Computed values

r²SCAN run on CaO (P6_3/mmc) finished: cell volume (Z = 2) = 65.48 Å³
HSE06 run on Pd3AuSn2 (P-3m1) finished: unit cell volume = 103.3 Å³, number of formula units Z = 1, volume per atom = 17.21 Å³
LDA run on VPbO2 (R-3m) finished: cell volume (hexagonal axes) = 167.1 Å³, number of atoms in the cell = 12
r²SCAN run on MgCu2-type Al2Eu finished: cell volume V = 520.1 Å³, number of atoms in the cell = 24, volume per atom = 21.67 Å³
r²SCAN run on Ta2BN (Cmcm) finished: conventional cell volume (16 atoms) = 174.4 Å³, volume per atom = 10.90 Å³
WC run on CoPt3B4 (Pm) finished: unit cell volume = 84.69 Å³, number of formula units Z = 1
HSE06+D3 run on BaMn2Sb2 (I4/mmm) (remark: D3 may have made this false) finished: conventional cell volume = 266.3 Å³, number of atoms in the cell = 10, volume per atom = 26.63 Å³
PBE run on Mn2AsCl (P-6m2) finished: cell volume V (4 atoms) = 77.40 Å³, volume per atom = 19.35 Å³